Computed values

Crystal & Space group & Functional & Phonon free energy at 50 K [meV/atom] & Phonon free energy at 100 K [meV/atom] & Phonon free energy at 200 K [meV/atom] & Phonon free energy at 298 K [meV/atom] & Phonon free energy at 600 K [meV/atom] & Phonon free energy at 1000 K [meV/atom] \\
\hline
La3UO6Cl3 & P63/m & r²SCAN & 47 & 44 & 29 & 5 & -108 & -316 \\
NaNbO3 & Pna21 & r²SCAN & 61 & 60 & 50 & 32 & -60 & -238 \\
distrontium stannate (Sr2SnO4) & Pbam & r²SCAN & 55 & 53 & 42 & 23 & -74 & -260 \\
Ba3Ru2O9 & R-3c & r²SCAN & 54 & 51 & 37 & 15 & -92 & -291 \\
Y5Pt2O12 & C2/m & r²SCAN & 64 & 62 & 54 & 37 & -49 & -219 \\
Rb4CaBr6 & R-3c & r2SCAN+rVV10 & 14 & 5 & -29 & -75 & -260 & -566 \\
CaZn11 & I41/amd & r²SCAN & 25 & 21 & -1 & -34 & -179 & -432 \\
MgIn4SnS8 & R3m & r²SCAN & 33 & 29 & 9 & -20 & -154 & -390 \\